DFT results

In3PtSc4 (No. 123) by r2SCAN => volume of the conventional unit cell 170.6 Å³, number of formula units Z 1
CaF2Na2O (No. 123) by PBEsol => unit cell volume 98.35 Å³, number of formula units Z 1
TaW2N3 (Cm) by MACE-MPA-0 (machine-learned potential) => unit cell volume (Z = 2) 122.6 Å³
HgMo3Te3 (No. 176) by r2SCAN => unit cell volume 395.4 Å³, number of atoms in the cell 14
CoHf2RhSb2 (No. 6) by r2SCAN => conventional cell volume (Z = 4) 465.8 Å³
CsO6Rh3 (No. 63) by r2SCAN => cell volume V 676.4 Å³, number of atoms in the cell 40, volume per atom 16.91 Å³
ordered Ga1.125Al0.875O3 (No. 6) by r2SCAN => unit cell volume (40 atoms) 396.8 Å³
AlLa2O6Sc (No. 123) by PBE => volume of the unit cell (10 atoms) 123.3 Å³
Al4MgSe8Zn (No. 216) by PBE => conventional cell volume 1273 Å³, number of formula units Z 4
CdSb-type zinc monoarsenide by r2SCAN => cell volume V 310.9 Å³, number of formula units Z 8
Hg8S7Se (No. 156) by PBEsol => cell volume V 416.6 Å³, number of formula units Z 1, volume per atom 26.03 Å³
PbSnS2 (Amm2) by rev-vdW-DF2 => unit cell volume (8 atoms) 198.5 Å³
Au3CuSc4 (No. 229) by r2SCAN => cell volume V (Z = 2) 302.3 Å³
Nb4Rh4Sn3Sb (P-43m) by r2SCAN => unit-cell volume 234.7 Å³, number of atoms in the cell 12, volume per atom 19.56 Å³
Mo4Ni3 (P6/mmm) by r2SCAN => unit cell volume (Z = 1) 93.17 Å³
La2Pd2Tl (No. 127) by r2SCAN => cell volume V (Z = 2) 250.7 Å³